Calculated properties

Ba2Sc2O5 in Pbam by DFT (r2SCAN) => conventional cell volume 281.5 Å³, number of formula units Z 2